Calculated properties

At the SevenNet-l3i5 (machine-learned potential) level, orthorhombic RuIrGeSi (Cmmm) shows a volume of the unit cell of 223.4 Å³ and a number of atoms in the cell of 16. According to r²SCAN, Ba2SrAg3O6 (P4/mmm) has a cell volume of 207.1 Å³ and a number of atoms in the cell of 12. At the PET-OMat-S (machine-learned potential) level, trigonal iridium cobalt palladium silicide (Ir2CoPdSi2) (P3m1) shows a volume of the conventional unit cell (Z = 2) of 161.1 Å³ and a volume per atom of 13.43 Å³. According to r2SCAN+rVV10, triclinic C15H14N2OSe (P-1) has a cell volume V (66 atoms) of 636.9 Å³ and a volume per atom of 9.650 Å³. According to HSE06, MgLu2RhO6 (R-3) has a unit cell volume (hexagonal axes) of 347.3 Å³ and a number of atoms in the cell of 30. According to r²SCAN, tetragonal lead mercury sulfide (PbHgS2) (I4/mcm) has a volume of the unit cell (Z = 4) of 368.8 Å³ and a volume per atom of 23.05 Å³. At the r2SCAN+rVV10 level, Rb3Ga4AsBr12 (I23) shows a unit cell volume of 1279 Å³ and a number of formula units Z of 2. According to PBEsol, monoclinic Co3Cu intermetallic (C2/m) has a volume of the unit cell (8 atoms) of 84.88 Å³. According to MACE-MPA-0 (machine-learned potential), orthorhombic scandium titanium oxide (Sc2TiO5) (Cmc21) has a unit cell volume of 410.6 Å³ and a number of atoms in the cell of 32. According to TM, rhombohedral Ac2SeH4 (R-3m) has a volume of the conventional unit cell (hexagonal axes, 21 atoms) of 356.2 Å³. According to r²SCAN, orthorhombic BaMg5In2 intermetallic (Immm) has a unit cell volume (16 atoms) of 442.4 Å³. At the r²SCAN level, orthorhombic barium yttrium magnesium oxide (BaY2MgO5) (Immm) shows a conventional cell volume (Z = 2) of 247.5 Å³. At the LDA level, rhombohedral lanthanum yttriate (R-3) shows a unit cell volume (hexagonal axes, 30 atoms) of 458.8 Å³. At the PET-OMAD-S (machine-learned potential) level, orthorhombic Pd2ZrPb3 intermetallic (Fmm2) shows a unit-cell volume (24 atoms) of 520.1 Å³. At the r2SCAN+rVV10 level, orthorhombic zirconium monogermanide (Cmcm) shows a conventional cell volume of 148.8 Å³, a number of atoms in the cell of 8 and a volume per atom of 18.60 Å³. At the optB88-vdW level, monoclinic W3Mo2S7Se3 (Cm) shows a unit cell volume of 577.1 Å³ and a number of formula units Z of 2. According to PBEsol, monoclinic Zn3SSeTe (Cm) has a unit cell volume of 275.2 Å³ and a number of formula units Z of 2. At the r2SCANh level, KLiMoO4 (P63) shows a volume of the conventional unit cell of 239.5 Å³ and a number of atoms in the cell of 14. According to r²SCAN, tetragonal Co2NiGa intermetallic (P4/mmm) has a volume of the unit cell of 45.53 Å³ and a number of atoms in the cell of 4. According to PBEsol, rhombohedral ordered Cd0.4Hg0.2Zn0.4Te (R3m) has a volume of the conventional unit cell (hexagonal axes) of 952.4 Å³ and a number of atoms in the cell of 30. At the r2SCAN+rVV10 level, tetragonal AgBr5Cl4 (I-4) shows a volume of the conventional unit cell (Z = 2) of 570.0 Å³. According to r²SCAN, orthorhombic barium monosilicide (Pnma) has a unit cell volume of 250.2 Å³, a number of atoms in the cell of 8 and a volume per atom of 31.28 Å³. According to PBE+D3(BJ), monoclinic PtSSe (P21/m) has a unit cell volume of 111.5 Å³ and a number of formula units Z of 2. According to r²SCAN, monoclinic lanthanum hafnium oxide (LaHfO) (P21/m) has a cell volume V (6 atoms) of 149.2 Å³. According to r²SCAN, lovozerite-type Na8ZrSi6O18 has a cell volume (hexagonal axes) of 1212 Å³ and a number of atoms in the cell of 99. According to SevenNet-0 (machine-learned potential), α-manganese monotelluride (remark: doubtful: it relaxed to a cell whose proportions differ from the given one's by over 8%) has a conventional cell volume of 91.57 Å³, a number of atoms in the cell of 4 and a volume per atom of 22.89 Å³. At the PET-OMat-S (machine-learned potential) level, tetragonal MnPtCu2 intermetallic (I4/mmm) shows a unit cell volume (8 atoms) of 107.1 Å³ and a volume per atom of 13.39 Å³. According to r²SCAN, AgBiW2O8 (C2/m) has a unit cell volume (Z = 4) of 643.2 Å³. At the rVV10 level, 1T-manganese diselenide (P-3m1) shows a cell volume of 63.37 Å³ and a number of formula units Z of 1. At the r²SCAN level, monoclinic potassium thallium indium iodide (K2TlInI4) (P2/m) shows a volume of the unit cell of 353.6 Å³ and a number of atoms in the cell of 8. At the PBEsol level, orthorhombic Mg2Pb3Se3Te2 (Imm2) shows a unit cell volume (20 atoms) of 547.4 Å³ and a volume per atom of 27.37 Å³. According to r2SCAN+rVV10, AgGa2As (I4/mcm) has a unit cell volume (16 atoms) of 292.2 Å³.